First-principles data

formula	symmetry	theory	undoped Seebeck coefficient (900 K) [μV/K]
Cu2Ga2TeSe3	C2	HSE06 + SOC	-462